Within r2SCAN+rVV10, Cu₂TiSe₃ [C2/m] is found to have a cell volume V (Z = 4) of 458.6 Å³. monoclinic gallium telluride was studied in revPBE+D3, where its volume of the unit cell (Z = 12) equals 691.9 Å³ and its volume per atom equals 28.83 Å³. Within PET-OMAD-S (machine-learned potential), Cd₃GeS₃Te [Amm2] is found to have a cell volume (16 atoms) of 403.7 Å³. Within r2SCAN meta-GGA, Li₃PdH₇ [R3m] is found to have a unit cell volume (hexagonal axes) of 279.5 Å³, a number of formula units Z of 3 and a volume per atom of 8.470 Å³. Ga₄GeSb₂Te [I4̄] was studied in HSE06+D3, where its unit cell volume (16 atoms) equals 425.4 Å³. HoAu2 [I4/mmm] was studied in DFT (PBE), where its unit-cell volume equals 125.8 Å³ and its number of atoms in the cell equals 6. ZnInAlO₄ [R3m] was studied in PBE+D3(BJ), where its conventional cell volume (hexagonal axes) equals 240.2 Å³ and its number of formula units Z equals 3. ordered Ta₀.₅Nb₀.₅Mo [P4/mmm] was studied in DFT (PBEsol), where its unit-cell volume (4 atoms) equals 65.20 Å³. LaScTa₂O₈ [Cm] was studied in SevenNet-0 (machine-learned potential), where its volume of the conventional unit cell equals 333.2 Å³ and its number of formula units Z equals 2. Within r2SCAN meta-GGA, Ti5NiSb3 [P63/mcm] is found to have a cell volume V (Z = 2) of 312.1 Å³. Within r2SCAN+rVV10, Ge4Te3S [R-3m] is found to have a conventional cell volume (hexagonal axes, 48 atoms) of 1294 Å³. Within r2SCAN meta-GGA, Sr₂Ni₂CP₂ [C2/m] is found to have a volume of the unit cell (14 atoms) of 250.8 Å³. Within DFT-LDA, Hf2PdAl3 [R-3m] is found to have a unit cell volume (hexagonal axes) of 293.1 Å³ and a number of formula units Z of 3. Si3GeO8 [Pmmm] was studied in SevenNet-0 (machine-learned potential), where its volume of the conventional unit cell equals 101.4 Å³ and its number of formula units Z equals 1. γ-molybdenum monocarbide was studied in DFT (PBE), where its volume of the unit cell (Z = 1) equals 20.83 Å³. Within rigid-ion Morse (force field), MgZn4O5 [I4/mmm] is found to have a unit-cell volume of 183.0 Å³, a number of formula units Z of 2 and a volume per atom of 9.148 Å³. Within r2SCAN meta-GGA, Mn₄Hg [I4/m] is found to have a unit cell volume (10 atoms) of 161.4 Å³ and a volume per atom of 16.14 Å³. Within r2SCAN meta-GGA, Sc₆InHf₂As₃S₉ [P3̄m1] is found to have a volume of the unit cell (Z = 1) of 518.3 Å³ and a volume per atom of 24.68 Å³. NaLi7HfO6 [P1] was studied in SevenNet-0 (machine-learned potential), where its cell volume V equals 146.4 Å³ and its number of formula units Z equals 1. PbZnF₆ [R3̄] was studied in r2SCAN+rVV10, where its volume of the unit cell (hexagonal axes) equals 317.0 Å³ and its number of atoms in the cell equals 24. Within r2SCAN+rVV10, La2ZnNiS5 [Cmc21] is found to have a cell volume of 738.4 Å³ and a number of formula units Z of 4. Within r2SCAN+rVV10, RbKHI₃ [Cmcm] is found to have a unit-cell volume (Z = 4) of 987.6 Å³ and a volume per atom of 41.15 Å³. Within Stillinger-Weber (force field), Cd₆ZnHgSe₈ [P1] is found to have a unit cell volume of 433.4 Å³ and a number of formula units Z of 1. PbSiF₆ (lead fluorosilicate) [R3̄m] was studied in HSE06+D3, where its conventional cell volume (hexagonal axes, 24 atoms) equals 289.0 Å³.